Computed values

We ran PET-MAD-S 1.6 (machine-learned potential) on Ga4Bi3Sb [P-43m, cubic] and found that its volume of the conventional unit cell (Z = 1) is 250.7 Å³. We ran r²SCAN on Ba3RuN3 [Cmcm, orthorhombic] and found that its volume of the conventional unit cell is 596.1 Å³ and its number of formula units Z is 4. When CsNa3Au [R-3m, rhombohedral] is calculated with r2SCAN+rVV10, the unit cell volume (hexagonal axes, 30 atoms) is 1221 Å³. We ran PBE+U on CsFeMnO4 [Cm, monoclinic] and found that its volume of the unit cell (28 atoms) is 556.4 Å³. When InGa6AlN8 [P-42m, tetragonal] is calculated with PBE, the unit cell volume (16 atoms) is 193.6 Å³. When CuMn2Al3 [P4/mmm, tetragonal] is calculated with SevenNet-0 (machine-learned potential), the unit cell volume is 80.02 Å³, the number of formula units Z is 1 and the volume per atom is 13.34 Å³. We ran rVV10 on ZrSn3SSe7 [P3m1, trigonal] and found that its cell volume (12 atoms) is 316.5 Å³. We ran PET-MAD-S 1.6 (machine-learned potential) on BaSnO2S [P4/mmm, tetragonal] and found that its unit-cell volume is 89.15 Å³ and its number of formula units Z is 1. When YCO3F [P-62m, hexagonal] is calculated with SevenNet-0 (machine-learned potential), the unit cell volume is 200.5 Å³ and the number of atoms in the cell is 18. When D03 Fe3Ge is calculated with PBEsol, the volume of the conventional unit cell (Z = 4) is 178.6 Å³. We ran MACE-MPA-0+D3(BJ) (machine-learned potential) on Y2TaSbO8 [P2] and found that its unit cell volume (Z = 1) is 151.5 Å³. When AgTaO3 [R-3c, rhombohedral] is calculated with PET-OMAD-S+D3(BJ) (machine-learned potential), the cell volume (hexagonal axes, Z = 6) is 352.3 Å³. We ran LDA on AuMgCu2 [P4/mmm, tetragonal] and found that its unit cell volume (4 atoms) is 54.74 Å³. When NaLiCuAs [Ama2, orthorhombic] is calculated with r²SCAN, the cell volume (16 atoms) is 297.9 Å³. We ran PBEsol on marcasite-type RuN2 and found that its unit cell volume is 52.74 Å³ and its number of formula units Z is 2. When MgNi [P63/mmc] is calculated with MACE-MPA-0 (machine-learned potential), the volume of the unit cell is 175.8 Å³ and the number of formula units Z is 6. We ran r2SCAN+rVV10 on Sr3GeO4(O2) [Cmc21] and found that its volume of the unit cell (40 atoms) is 600.4 Å³ and its volume per atom is 15.01 Å³. We ran r2SCAN+rVV10 on ScNbGe [P4/nmm] and found that its volume of the unit cell (Z = 2) is 112.9 Å³. When C18H18Cl2N2O2 [P-1, triclinic] is calculated with PET-OMat-S+D3(BJ) (machine-learned potential), the unit cell volume is 417.1 Å³ and the number of atoms in the cell is 42. When WMo2HfTe8 [Pm, monoclinic] is calculated with PBE+D3(BJ), the cell volume V (Z = 1) is 296.1 Å³ and the volume per atom is 24.68 Å³. We ran PET-MAD-S 1.6 (machine-learned potential) on Hf2Ti2CN3 [Cm, monoclinic] and found that its unit-cell volume (16 atoms) is 173.1 Å³. We ran r²SCAN on SrCa2(O2)3 [C2, monoclinic] and found that its conventional cell volume (Z = 2) is 243.9 Å³. When Cd5STe4 [R3m] is calculated with PBEsol, the conventional cell volume (hexagonal axes) is 966.7 Å³ and the number of atoms in the cell is 30. We ran PBE on L21 MnNi2Si and found that its volume of the unit cell (16 atoms) is 184.8 Å³. We ran HSE06 on TiNb2O7 [Cm] and found that its volume of the conventional unit cell is 794.4 Å³ and its number of formula units Z is 6. When ThNi4Al [Cmmm, orthorhombic] is calculated with r²SCAN, the unit cell volume is 172.7 Å³, the number of atoms in the cell is 12 and the volume per atom is 14.39 Å³. When Cd4HgZnS6 [P3m1, trigonal] is calculated with PBEsol, the cell volume V (12 atoms) is 286.4 Å³ and the volume per atom is 23.86 Å³. When BaCaHf2O6 [I-42m] is calculated with LDA, the volume of the conventional unit cell is 263.3 Å³ and the number of formula units Z is 2. We ran r²SCAN on Ba2MoN2 [Pmmn, orthorhombic] and found that its volume of the unit cell (Z = 6) is 654.3 Å³. We ran PBEsol on Ba3Au3In6Si2Ge [Fmm2, orthorhombic] and found that its cell volume (60 atoms) is 1482 Å³. When ZnC6 [P6/mmm] is calculated with PBEsol, the unit cell volume (7 atoms) is 106.1 Å³. When BaPtZnIn [Cm, monoclinic] is calculated with SG4, the unit cell volume (Z = 2) is 206.4 Å³ and the volume per atom is 25.80 Å³.